First-principles data

Q: What does GGA-PBEsol give for SnSiO4 in Cmmm (+1% biaxial strain in the (010) plane)?
A: The strain-induced change in total energy is 4.193 meV/atom and the mean in-plane stress (negative in compression) is 6.910 GPa.

Q: What does HSE06 give for Ca5Si2Te2 in Cmce?
A: The calculated E_g (direct) is 1.63 eV, the calculated band gap including spin-orbit coupling is 1.46 eV and the calculated lowest direct bandgap including spin-orbit interaction is 1.63 eV.

Task: estimate the HSE06 result for Y2RuPtZn in Imm2.
Answer: calculated bandgap energy 0.00 eV

Task: estimate the r²SCAN+rVV10 result for K3IrSn12 in Fm-3.
Answer: bulk modulus B_0 12 GPa

Task: estimate the r²SCAN result for NiPd4In in C2/m.
Answer: shear modulus 46.3 GPa, elastic modulus 127 GPa, ν 0.37, ρ 11 g/cm3, K 164 GPa and universal anisotropy index A^U 1.8

Task: estimate the r²SCAN result for FeNiPd in I4mm.
Answer: stiffness matrix element C11 284 GPa, stiffness matrix element C12 109 GPa, stiffness matrix element C13 166 GPa, stiffness matrix element C33 246 GPa, stiffness matrix element C44 99.6 GPa and stiffness matrix element C66 41.8 GPa

Task: estimate the r²SCAN result for BaRh3Zn2 in P6/mmm.
Answer: interband ε_2 at 0.5 eV 85, interband ε_2 at 0.75 eV 64, interband ε_2 at 1 eV 42, interband ε_2 at 1.25 eV 42, interband ε_2 at 1.5 eV 27 and interband ε_2 at 2 eV 15

Q: What does r²SCAN, against HSE06's band edges give for a nitrogen dopant on an oxygen site in Ga2Al4O8(O2) in Pnnm?
A: The depth of the donor charge transition level from the CBM is 4.80 eV, the defect acceptor level above the valence band edge is 3.41 eV, the ionization energy of the deepest defect level, measured from the nearer band edge is 2.26 eV, the defect luminescence band maximum is 2.04 eV and the classical capture barrier height in the configuration coordinate diagram is 0.76 eV.

Task: estimate the r²SCAN result for Ca2CoZnN in P4/mmm.
Answer: d ln M/d ln V 2.42 and K 65.0 GPa

Task: estimate the r²SCAN result for AgAl3As2Te2 in P-4m2.
Answer: total magnetic moment per atom 0.00 Bohr magnetons per atom

Task: estimate the PET-OMat-S (machine-learned potential) result for HgSnAs2 in I-42d.
Answer: elastic stiffness constant C44 26.49 GPa, isotropic Poisson ratio (VRH) 0.318, polycrystalline longitudinal elastic wave velocity v_l 3.297 km s⁻¹, transverse acoustic velocity v_T in polycrystalline form 1.702 km s⁻¹ and Debye temperature from elastic constants 182.9 K

Q: What does r²SCAN give for the LiCrTe2(0001) surface in P-3m1 (another cut) (remark: may be polar)?
A: The surface energy per unit area is 0.66 J/m².

Task: estimate the r²SCAN+rVV10 result for Y2NiF8 in C2/m.
Answer: mean atomic volume 12.8 Å3/atom

Q: What does r²SCAN give for Sr2Zn3SnGe4 in P-4m2?
A: The Fermi-level DOS including spin-orbit effects is 0.21 per eV per atom.

Q: What does r²SCAN give for Sr2MgPt4As3 in P-4m2?
A: The Fermi-level DOS including spin-orbit effects is 0.48 per eV per atom.

In the lab, unstrained Mg2Si (Fm-3m) shows a density of 1.99 g/cm³ (300 K).
Q: What does r²SCAN give for beta-magnesium silicide (+1% biaxial strain in the (110) plane)?
A: The ρ is 1.978 g/cm3, the mean nearest-neighbour distance is 2.744 angstrom, the d_min(Mg–first shell) is 2.744 angstrom, the d_max from Mg to its first coordination shell is 2.766 angstrom and the lattice strain perpendicular to the (110) planes is -0.378 %.

Q: What does r²SCAN give for Sr2AgF8 in Immm?
A: The rms vibrational amplitude of F in the a direction at 298 K is 0.125 angstrom, the rms displacement of F along the b axis at 298 K is 0.128 angstrom and the u_rms,∥c(F, 298 K) is 0.111 angstrom.

Q: What does r²SCAN+rVV10 give for BaSrMgBi2 in Cmc2_1?
A: The F_vib(50 K) is 17 meV/atom, the F_vib(100 K) is 9 meV/atom, the F_vib(200 K) is -22 meV/atom, the F_vib(298 K) is -65 meV/atom, the F_vib(600 K) is -240 meV/atom and the F_vib(1000 K) is -533 meV/atom.

Q: What does r²SCAN give for neutral interstitial cadmium in Pb4CdSTe4 in P-1 (30-atom cell)?
A: The largest host-atom relaxation distance is 0.402 angstrom.

Task: estimate the MS1 result for a two-dimensional crystal of InGaSeTe in P6_3mc (2 layers) (remark: doubtful).
Answer: surface electron affinity χ 4.42 eV

Q: What does r²SCAN+rVV10 give for a neutral vacant selenium site in Cd4TeSe3 in P-43m (Se-rich)?
A: The formation energy is 3.00 eV.

Task: estimate the r²SCAN+U result for CaNi(AsO4)(OH) in P212121 (at 600 K).
Answer: 3rd-order/2nd-order force ratio in percent for thermal displacements with classical statistics 24, four-phonon scattering as a percentage of all scattering of heat-carrying phonons 12 and coherence contribution to lattice thermal conductivity in percent 32

Q: What does GGA-PBEsol give for anatase-type zirconium dioxide in I4_1/amd?
A: The total energy with respect to the P3121 structure is -328.3 meV/atom.

Task: estimate the r²SCAN result for AmSi2O2N2 in P1.
Answer: effective hole mass along a direction tilted 8° from the normal to the a–b plane 23 m₀